Calculated properties

Calculations on double perovskite RuNdSr$_{2}$O$_{6}$ (temperature: 1000) with self-consistent phonons (a learned potential corrected by r²SCAN, on DFT's structure as the potential relaxed it when warm) yield a vibrational free energy at 1000 K by SCPH in a potential corrected to r2SCAN of -269.2 meV per atom, a vibrational entropy at 1000 K by SCPH in a potential corrected to r2SCAN of 519 J/(mol K), a temperature from which it is stable by SCPH in a potential corrected to r2SCAN of 0.0 K and an anharmonicity σ, without zero-point motion, at 1000 K by SCPH in a potential corrected to r2SCAN of 0.38.